First-principles data

Compound & Symmetry & Functional & Result \\
\hline
Bi25FeO39 & P1 & r2SCAN+U & electron mass (at 7° from [1−1−1]) 0.66 m_e; electron mass (at 15° from [110]) 0.99 m_e; electron mass (at 14° from [1−11]) 1.1 m_e \\
Ho₂CrO₆ & C2/c & r²SCAN & electron mass (along b) 3.5 m_e; electron mass (at 17° from c) 4.7 m_e; electron mass (at 17° from the normal to the bc plane) 25 m_e \\
CsNa₂Cd₂Cl₇ & I4/mmm & r2SCAN+rVV10 & electron mass (in the ab plane) 0.37 m_e; electron mass (along c) 1.9 m_e \\
CuSb₂Xe₂F₁₆ & P2₁/c & r2SCAN+rVV10 & electron mass (at 7° from [101]) 43 m_e \\
Bi₂CdO₄ & I4₁/amd & r²SCAN & electron mass (in the ab plane) 1.8 m_e; electron mass (along c) 1.2 m_e \\
RbK2PbCl5 & Immm & r2SCAN+rVV10 & electron mass (along a) 0.12 m_e; electron mass (along b) 4.2 m_e \\
AgTaWO₆ & P3̄1c & r²SCAN & electron mass (in the ab plane) 2.0 m_e; electron mass (along c) 3.0 m_e \\
Ca₂TiO₄ & Pnma & r²SCAN & electron mass (along c) 1.2 m_e; electron mass (along a) 1.2 m_e; electron mass (along b) 1.2 m_e \\
Li₃Ni₃FeO₈ & P1̄ & r2SCAN+U & electron mass (at 11° from b) 1.9 m_e; electron mass (at 12° from the normal to the bc plane) 2.7 m_e; electron mass (at 14° from the normal to the ab plane) 6.4 m_e \\
Na2BaFeV2O8 & C2/m & r2SCAN+U & electron mass (along b) 1.6 m_e; electron mass (at 9° from the normal to the bc plane) 7.9 m_e; electron mass (at 9° from c) 13 m_e \\
Ca₂AlTiSi₂O₉F & P1̄ & r²SCAN & electron mass (along b) 0.79 m_e; electron mass (at 9° from the normal to the bc plane) 7.7 m_e \\
Pb₃O₂Br₂ & Pnma & r2SCAN+rVV10 & electron mass (along a) 0.21 m_e; electron mass (along b) 0.85 m_e; electron mass (along c) 3.9 m_e \\